Simulation summary

formula  symmetry  case  functional  remark  computed band gap [eV]  expt.
Na2Pb3US6  C2/m  -  r2SCAN+rVV10  -  1.00  -
gold cobalt telluride AuCoTe2  #194  -  M11-L  -  0.29  -
BaAg2GeSSe3  #8  uniaxial [100] strain of -2.25%  HSE06  -  1.06  -
InSnS2Br  #11  -  r2SCAN+rVV10  -  1.48  -
CrB-type nickel monoboride  -  under +1.5% shear between [010] and [100]  HSE06  -  0.00  unstrained NiB (Cmcm): band gap = 0 eV (metallic, no gap)
Nd-Cu-Pb compound NdCuPb  #194  -  HSE06  not the ground state  0.00  -
Hf-Cr-Pd compound Hf2CrPd  #225  -  PBEsol  -  0.00  -
Ta-Ir compound TaIr2  #63  -  r2SCAN  -  0.00  -
cesium gadolinium bromide Cs3Gd2Br9  #167  -  r2SCAN+rVV10  -  3.49  -
Cu3AuAl2  I41/amd  -  r2SCAN  -  0.00  -
VO(OH)  Cmc21  -  r2SCAN+rVV10  -  0.79  -
C13H16Ru  #19  -  LDA  -  3.09  -
strontium niobium fluoride SrNbF7  #11  -  HSE06  -  6.88  -
rubidium lead neptunium chloride RbPb2NpCl8  #47  -  HSE06  -  3.16  -
CaSn2Sb2  Cmcm  -  r2SCAN+rVV10  -  0.00  -
NdOI  #129  -  HSE06+D3(BJ)  -  3.79  -
sodium neptunium sulfide NaNpS2  #141  -  HSE06  -  1.22  -
strontium lead telluride Sr3PbTe4  #123  -  HSE06  -  1.85  -
rubidium indium neptunium bromide RbIn2NpBr6  #146  -  HSE06  -  3.54  -
Na2H4InO4Br  #129  using the Na2H4InO4Cl cell parameters  evGW0@PBEsol  -  6.15  -
sodium copper cadmium sulfide NaCuCdS2  #156  at 1.5 GPa  HSE06  -  1.31  -
lead mercury oxide Pb15HgO16  #8  -  HSE06+D3  -  2.62  -
lithium strontium phosphide LiSrP  #194  -  HSE06  -  2.08  -
La5YO9  P3m1  -  HSE06  -  5.34  -